Simulation summary

r2SCAN predicts that calcium magnesium carbonate (#58) has a cell volume V of 223.8 Å³, a number of formula units Z of 2 and a volume per atom of 11.19 Å³.
r2SCAN predicts that Pt3TcO6 (#65) has a cell volume of 226.4 Å³ and a number of formula units Z of 2.
r2SCAN gives InCuCa2 (#123) a unit-cell volume of 100.8 Å³ and a number of formula units Z of 1.
r2SCAN predicts that RbNiH3 (P63/mmc) has a cell volume V of 138.4 Å³, a number of atoms in the cell of 10 and a volume per atom of 13.84 Å³.
r2SCAN predicts that Ni3OsIr2Pt2 (P4mm) has a unit cell volume (Z = 1) of 105.4 Å³.
r2SCAN gives Na5Ag2Tl5 (R-3m) a volume of the conventional unit cell (hexagonal axes) of 923.0 Å³ and a number of atoms in the cell of 36.
SevenNet-l3i5 (machine-learned potential) predicts that ZnMg5O6 (#12) has a unit cell volume (Z = 2) of 233.7 Å³ and a volume per atom of 9.739 Å³.
MACE-MPA-0+D3(BJ) (machine-learned potential) predicts that PtKO6I (#149) has a unit-cell volume (Z = 1) of 140.6 Å³.
HISS+SOC gives Ba2BO3Br (#164) a unit cell volume (Z = 2) of 290.0 Å³.
PET-OMat-S (machine-learned potential) gives Al3BP4 (#186) a unit-cell volume (Z = 2) of 293.6 Å³ and a volume per atom of 18.35 Å³.
r2SCAN gives PtTi2W (#123) a unit-cell volume of 61.93 Å³ and a number of formula units Z of 1.
PET-OMat-S (machine-learned potential) gives Al3Pt (#123) a unit cell volume (Z = 1) of 62.25 Å³ and a volume per atom of 15.56 Å³.
r2SCAN gives ScYO2H2 (#115) a cell volume V of 131.8 Å³ and a number of formula units Z of 2.
PBEsol predicts that CdCs2SeSO6 (#160) has a unit cell volume (hexagonal axes) of 591.0 Å³ and a number of formula units Z of 3.
PBEsol gives Cu4Pt3Co (#12) a unit cell volume (16 atoms) of 205.9 Å³.
MACE-MPA-0 (machine-learned potential) gives Ag3K3P2 (#166) a unit cell volume (hexagonal axes, 24 atoms) of 655.0 Å³.